DFT results

formula, symmetry, system, functional, result, observed
MnSbSe₂I, "C2/m, #12", evaluated at temperature T = 300 K, r²SCAN+rVV10, lattice thermal conductivity 1.1 W/mK; phonon thermal conductivity of the isotopically pure crystal 1.1 W/mK; lattice thermal conductivity at a grain size of 100 nm 0.89 W/mK; lattice component of thermal diffusivity 0.72 mm²/s; isochoric volumetric heat capacity 1.49 MJ/(m³ K); heat-capacity-weighted mean anharmonic linewidth relative to frequency (%) 4.3, -
GeS, P63mc, at 300 K, r²SCAN+rVV10, a-axis lattice thermal conductivity 6.3 W/mK; LTC along the b-axis 6.3 W/mK; κph ∥ c 1.4 W/mK, "GeS (Pnma): thermal conductivity 2 W/(m K) (single crystal, 298 K, approximate)"